First-principles data

monoclinic aluminum orthoniobate by HSE06 (on a learned potential's structures, which DFT didn't relax again where its forces were small, with any size correction from that potential's own relaxations, and in HSE06's lattice) (remark: here with no correction for the supercell's size) → activation energy for oxygen migration in all three dimensions by the vacancy mechanism, calculated with HSE06 1.93 eV